Task: estimate the revPBE+D3 result for orthorhombic MgIn₂S₄ in No. 74 (remark: in the model cell's axes, which needn't be the real crystal's).
Answer: C11 124 GPa, C12 37.9 GPa, C13 64.7 GPa, C33 90.9 GPa, C44 38.6 GPa and C66 13.0 GPa